DFT results

Calculations on BaCoO2 [P3121] with rigid-ion Morse (force field) yield a unit cell volume of 207.4 Å³ and a number of formula units Z of 3.

Calculations on Cs2SrSn2Se3S [Cm] with DFT-HSE06 yield a unit-cell volume (18 atoms) of 632.7 Å³.

With DFT-r2SCAN, we obtain for La2NiRuB2N2 [P-4m2] a unit cell volume (8 atoms) of 107.7 Å³.

Calculations on TiGeO4 [I-4m2] with MACE-MPA-0 (machine-learned potential) yield a unit cell volume (Z = 2) of 136.9 Å³.

Calculations on Li3NbS4 [I-43m] with HSEsol yield a volume of the conventional unit cell (64 atoms) of 1057 Å³.

Calculations on La2NiZn3 [Pmm2] with DFT-r2SCAN yield a unit cell volume of 131.6 Å³, a number of formula units Z of 1 and a volume per atom of 21.93 Å³.

With rev-vdW-DF2, we obtain for K2Sn2Se3 [Pmmn] a cell volume V (14 atoms) of 470.7 Å³.

With DFT-PBEsol, we obtain for LiH [Fm-3m] a unit cell volume (Z = 4) of 63.05 Å³ and a volume per atom of 7.881 Å³.

Calculations on wurtzite-stannite Cu2ZnSnSe4 with DFT-r2SCAN yield a volume of the conventional unit cell of 370.1 Å³, a number of formula units Z of 2 and a volume per atom of 23.13 Å³.

With rVV10, we obtain for AgZn2Al [I-4m2] a unit-cell volume of 131.2 Å³, a number of atoms in the cell of 8 and a volume per atom of 16.39 Å³.

With r2SCAN+rVV10, we obtain for Rb3LiU3Se8 [R-3m] a unit cell volume (hexagonal axes) of 1438 Å³ and a number of atoms in the cell of 45.

With DFT-PBEsol, we obtain for zinc blende Si0.5Ge0.5 a unit cell volume of 169.8 Å³, a number of atoms in the cell of 8 and a volume per atom of 21.22 Å³.

With DFT-HSE06, we obtain for ordered Sc4SnSe1.5S1.5 [C2/m] a volume of the unit cell of 654.9 Å³ and a number of atoms in the cell of 32.

With r2SCAN+rVV10, we obtain for ScS [P63/mmc] a unit cell volume of 71.44 Å³, a number of atoms in the cell of 4 and a volume per atom of 17.86 Å³.

With SevenNet-l3i5 (machine-learned potential), we obtain for Ta [Pm-3n] a unit cell volume (8 atoms) of 149.8 Å³.

With DFT-r2SCAN, we obtain for Cu2In [Fd-3m] a volume of the unit cell (Z = 8) of 351.3 Å³.

Calculations on Ag3Cu2NiIn2 [Amm2] with DFT-PBE yield a unit-cell volume (16 atoms) of 267.5 Å³.

With DFT-r2SCAN, we obtain for SrAg2V4O12 [P4/nbm] a cell volume V (Z = 2) of 552.9 Å³.

With revPBE+D3, we obtain for Heusler Co2TiSn a unit cell volume (16 atoms) of 214.7 Å³.

Calculations on LaTa2Ge2 [I4/mmm] with DFT-PBEsol yield a volume of the conventional unit cell of 201.3 Å³ and a number of formula units Z of 2.

With DFT-PBE, we obtain for MgZnO2 [R-3m] a unit-cell volume (hexagonal axes) of 118.7 Å³ and a number of formula units Z of 3.

Calculations on Ba3OSe2 [P4/nmm] with DFT-HSE06 yield a unit cell volume of 387.7 Å³ and a number of atoms in the cell of 12.

With DFT-r2SCAN, we obtain for Mg2P2O7 [P21/c] a volume of the conventional unit cell (22 atoms) of 230.4 Å³ and a volume per atom of 10.47 Å³.

Calculations on CaSrAgGa [F-43m] with DFT-PBEsol yield a cell volume (Z = 4) of 417.4 Å³ and a volume per atom of 26.09 Å³.